vdW-DF-cx run on ZnPbSSe [R3m] finished: unit cell volume (hexagonal axes) = 343.3 Å³, number of atoms in the cell = 12, volume per atom = 28.61 Å³